* Ti4O (space group Pmmm, no. 47): DFT (r2SCAN) density 4.88 g/cm3, energy relative to competing phases 16 meV per atom, E_coh 5.53 eV/atom, D(EF) 0.66 per eV per atom
* In2Se3-tet/WSeS bilayer: r²SCAN+rVV10 with HSE06 band edges (remark: this method failed a lab check: barrier for holes) valence band lineup (WSeS measured from In2Se3-tet) -0.422 eV
* CaNiPdSi2 (space group I-4m2, no. 119): DFT (r2SCAN) ħω_p 5.22 eV, root-mean-square Fermi velocity 5.64 ×10⁵ m/s, λ × ρ0 10.5 ×10⁻¹⁶ Ω m², minimum plasma energy ħω_p 5.21 eV, maximum plasma frequency 5.25 eV, product of bulk resistivity and mean free path (ρ0λ) along the optimal axis 9.88 ×10⁻¹⁶ Ω m²
* Li2O2 (space group P-6m2, no. 187), at 300 K: DFT (r2SCAN) lattice thermal conductivity κL of an individual 100 nm crystallite along the a axis 4.6 W/m-K, intragranular κ_lat along the b axis (grain size 100 nm) 4.6 W/m-K, κL ∥ c (within one 100 nm grain) 8.2 W/m-K
* In2Al3As5 (space group I-4m2, no. 119): DFT (r2SCAN) minimum optical phonon frequency ω_min at the Γ point (imaginary modes negative) 50.68 cm^-1
* Cu4ZnSn (space group F-43m, no. 216): DFT (r2SCAN) CIELAB lightness L* 86, color coordinate a* 4, CIELAB b* 2, chroma (C*ab) 5
* (100)-oriented MgCd2S3 surface (space group Cmc2_1, no. 36), 18.4 Å film: DFT (r2SCAN) calculated band gap Eg 2.6 eV
* Zr2Ni3Si4 (space group Cmce, no. 64): DFT (r2SCAN) electric field gradient Vzz at Zr -6.45 ×10²¹ V/m², ηQ(Zr) 0.94, Zr quadrupolar coupling magnitude 27.5 MHz, position of the highest-frequency peak in the zirconium NQR spectrum 7.33 MHz